Computed values

| crystal | space group | system | method | remark | result |
|---|---|---|---|---|---|
| AlLaSr | Cmcm, no. 63 | - | r2SCAN | metallic, and in good metals electrons carry most of the heat | ratio of bulk to shear moduli (K/G) 1.43; longitudinal sound velocity 3.52 km/s; sound velocity vT (shear mode) 2.12 km/s; vm 2.34 km/s; Debye temperature θD 206 K; κ_min 0.38 W/m·K |
| amorphous Mo0.31W0.19Si0.1B0.4 | - | - | r2SCAN | a learned potential made the glass | vibrational specific heat (harmonic, T = 100 K) 0.128 J/(g K); vibrational specific heat (harmonic, T = 150 K) 0.182 J/(g K); vibrational specific heat (harmonic, T = 200 K) 0.222 J/(g K); vibrational specific heat (harmonic, T = 250 K) 0.251 J/(g K); vibrational specific heat (harmonic, T = 300 K) 0.272 J/(g K); vibrational specific heat (harmonic, T = 400 K) 0.298 J/(g K) |
| ZrNi2Sb | P6_3/mmc, no. 194 | - | r2SCAN | - | phonon energy at 50% accumulation of the 77 K electrical resistivity 13 meV |
| lime (CaO) | - | O-site S | r²SCAN with HSE06 band edges | - | (+/0) level relative to the valence band maximum 0.53 eV; donor ionization energy (+/0) 4.79 eV |
| Y2Ru2In | Immm | - | r2SCAN | - | ρλ product along the least favorable axis 19.9 ×10⁻¹⁶ Ω m² |
| ZnBe2N2 | P-3m1 | - | r2SCAN | - | volume 7.7 Å^3/atom |
| CaIr2In7 | I4/mmm | - | HSE12s | - | volume 22.8 Å^3/atom |
| InCuPbCl6 | P-31c, no. 163 | - | r²SCAN+rVV10 | - | energy above hull (E_hull) 52 meV per atom; E_coh 3.20 eV per atom; crystallographic density Dx 4.39 g cm⁻³; spin-orbit-corrected formation energy per atom -1.192 eV per atom |